First-principles data

We ran BEEF-vdW on AlB2-type tantalum diboride (#191) and found that its unit-cell volume is 27.68 Å³, its number of formula units Z is 1 and its volume per atom is 9.227 Å³.
We ran MS-PBEl on Al3 In1 N3 Sb1 (#8) and found that its volume of the unit cell (16 atoms) is 258.7 Å³ and its volume per atom is 16.17 Å³.
When Hf3 S5 Se5 Sn2 (#156) is calculated with rVV10, the cell volume is 370.8 Å³ and the number of atoms in the cell is 15.
We ran PET-OMat-S+D3(BJ) (machine-learned potential) on indium nitride and found that its cell volume V is 63.00 Å³ and its number of formula units Z is 2.
When Ga1 Hg1 V1 Zn1 (#38) is calculated with DFT-r2SCAN, the conventional cell volume is 250.9 Å³, the number of formula units Z is 4 and the volume per atom is 15.68 Å³.
When Ge1 Hg3 O4 (#1) is calculated with HSE06+D3(BJ), the cell volume V is 141.4 Å³ and the number of formula units Z is 1.
When Bi4 Ce3 Pd3 (#220) is calculated with SCAN, the cell volume (Z = 4) is 985.6 Å³.
When Bi1 Cu1 Sr1 (#194) is calculated with r2SCAN+rVV10, the cell volume (6 atoms) is 162.9 Å³ and the volume per atom is 27.15 Å³.
We ran r2SCAN+rVV10 on Mg6Ni3CdZn2Sb3Te6 (P3m1) and found that its cell volume V (21 atoms) is 471.0 Å³ and its volume per atom is 22.43 Å³.
We ran DFT-r2SCAN on strontium hafnate (#12) and found that its volume of the unit cell (Z = 4) is 301.9 Å³ and its volume per atom is 15.10 Å³.
When Al2 Cd1 Ge1 N4 (#36) is calculated with DFT-r2SCAN, the unit cell volume (32 atoms) is 374.7 Å³.
When La10 O1 Se14 (#142) is calculated with r2SCAN0, the unit-cell volume (200 atoms) is 5388 Å³.